DFT results

Compound	Symmetry	Case	Functional	Remark	Result
CsTl4Bi2	#58	-	r2SCAN+rVV10	-	bulk modulus B 25 GPa
Na2BaTiSe4	#121	-	r2SCAN+rVV10	-	V/N 28.5 A^3/atom
ZrAs2	#129	-	r2SCAN meta-GGA	-	PDOS(EF) of zirconium 4d orbitals per eV per atom of Zr 0.31; PDOS(EF) of arsenic 4s orbitals per eV per atom of As 0.035; PDOS(EF) of arsenic 4p orbitals per eV per atom of As 0.29
ScCsMo2O8	#164	-	HSE06 hybrid DFT	-	average electron effective mass 1.11 m_e
Ag2Al2TeS3	C2	(20-1) surface, ending in S over Al, from the bulk band edges	HSE06 hybrid DFT	-	conduction band minimum below the vacuum level 3.93 eV
La4InSi3	#25	-	r2SCAN meta-GGA	-	N(EF) 0.54 per eV per atom
MnGa(001) deposited on Si3Ge(110) [diamond structure (100)]	-	-	r2SCAN+rVV10 with HSE06 band edges	this method failed a lab check: a barrier's change between two metals on one substrate	barrier height ΦBn 0.36 eV; barrier height ΦBp 0.47 eV
Y2Mo3O12	#32	-	r2SCAN meta-GGA	-	barrier height for polarisation switching, upper bound 63.3 meV per atom; upper bound on the polar well depth 36.0 meV per atom; energy difference ΔE (non-polar reference minus polar structure) 36.0 meV per atom